Na2Sn2O5 (sodium tin oxide) in P4/mmm
functional: SevenNet-l3i5 (machine-learned potential)
unit cell volume: 127.8 Å³
number of formula units Z: 1
volume per atom: 14.20 Å³